DFT results

- orthorhombic vanadium chromium boride (VCrB3) (No. 63): r²SCAN density of states at the Fermi level 0.40 per eV per atom
- orthorhombic scandium ruthenium silicide (Sc6Ru5Si) (No. 65): r²SCAN density of states at the Fermi level 0.49 per eV per atom
- tetragonal titanium nickel tin antimonide (Ti10NiSnSb4) (No. 97): r²SCAN density of states at the Fermi level 0.72 per eV per atom
- tetragonal intermetallic Ca4Ni3Bi8 (No. 115): r2SCAN+rVV10 density of states at the Fermi level 0.60 per eV per atom
- rhombohedral Pt6Ba2BAs (No. 166): r²SCAN density of states at the Fermi level 0.43 per eV per atom
- tetragonal Cu2LaSbAs (No. 129): r²SCAN density of states at the Fermi level 0.20 per eV per atom
- tetragonal intermetallic Ba4PtAu (No. 123): r²SCAN density of states at the Fermi level 0.54 per eV per atom
- Sr2Pd4GeP3 (P-4m2): r²SCAN density of states at the Fermi level 0.54 per eV per atom
- UFe2P2 (I4/mmm): r²SCAN density of states at the Fermi level 0.72 per eV per atom
- cubic nickel tin selenide (Ni4SnSe8) (No. 216): r²SCAN density of states at the Fermi level 0.48 per eV per atom
- orthorhombic intermetallic Ba2Au3Al5 (No. 72): r²SCAN density of states at the Fermi level 0.49 per eV per atom
- monoclinic titanium copper carbide (Ti8CuC4) (No. 12): r²SCAN density of states at the Fermi level 0.58 per eV per atom